Simulation summary

## CsBaVO4 (Pnma, No. 62)
r²SCAN shifted to the HSE06 gap results
long-wavelength index of refraction: 1.88
electronic contribution to the dielectric constant: 3.52
real refractive index (589 nm): 1.91
long-wavelength birefringence: 0.005
birefringence value (Δn) at λ = 589 nm: 0.004
Abbe number (ν_d): 36

## CsLaO2 (P6_3/mmc, No. 194)
r²SCAN shifted to the HSE06 gap results
long-wavelength index of refraction: 1.92
electronic contribution to the dielectric constant: 3.70
real refractive index (589 nm): 1.96
long-wavelength birefringence: 0.057
birefringence value (Δn) at λ = 589 nm: 0.059
Abbe number (ν_d): 33

## NiHCl4 (P-1, No. 2)
r²SCAN+U+rVV10 shifted to the HSE06 gap results
long-wavelength index of refraction: 1.92
electronic contribution to the dielectric constant: 3.68
real refractive index (589 nm): 2.02
long-wavelength birefringence: 0.476
birefringence value (Δn) at λ = 589 nm: 0.658
photon energy at which the direct absorption coefficient reaches 1 μm⁻¹: 3.05 eV

## Rb3HoY2Se6 (C2/m)
r²SCAN+rVV10 shifted to the HSE06 gap results
long-wavelength index of refraction: 2.25
electronic contribution to the dielectric constant: 5.07
real refractive index (589 nm): 2.39
long-wavelength birefringence: 0.097
birefringence value (Δn) at λ = 589 nm: 0.133
Abbe number (ν_d): 12

## Rb2AsH (Cmcm, No. 63)
r²SCAN+rVV10 shifted to the HSE06 gap results
long-wavelength index of refraction: 1.97
electronic contribution to the dielectric constant: 3.87
real refractive index (589 nm): 2.31
long-wavelength birefringence: 0.181
birefringence value (Δn) at λ = 589 nm: 0.524
photon energy at which the direct absorption coefficient reaches 1 μm⁻¹: 1.96 eV

## C9H11ClCu2O10 (Cmcm, No. 63)
r²SCAN+rVV10 shifted to the HSE06 gap results
long-wavelength index of refraction: 1.61
electronic contribution to the dielectric constant: 2.59
real refractive index (589 nm): 1.63
long-wavelength birefringence: 0.223
birefringence value (Δn) at λ = 589 nm: 0.240
Abbe number (ν_d): 35

## SmHoBr3 (C2/m, No. 12)
r²SCAN+rVV10 shifted to the HSE06 gap results
long-wavelength index of refraction: 2.74
electronic contribution to the dielectric constant: 7.51
real refractive index (589 nm): 2.36
long-wavelength birefringence: 0.308
birefringence value (Δn) at λ = 589 nm: 1.316
photon energy at which the direct absorption coefficient reaches 1 μm⁻¹: 1.31 eV

## BaSrTe4 (P4/nbm, No. 125)
r²SCAN+rVV10 shifted to the HSE06 gap results
long-wavelength index of refraction: 2.82
electronic contribution to the dielectric constant: 7.94
real refractive index (589 nm): 3.62
long-wavelength birefringence: 0.622
birefringence value (Δn) at λ = 589 nm: 1.258
photon energy at which the direct absorption coefficient reaches 1 μm⁻¹: 1.97 eV